formula  symmetry  theory  lowest plasmon resonance energy (max-conductivity or avg. polarization) [eV]
Na3Cu4S4  P2/m  r2SCAN+rVV10, for the best-conducting or the mean polarisation  1.64
CsCl-type LiHg  -  r2SCAN, for the best-conducting or the mean polarisation  5.92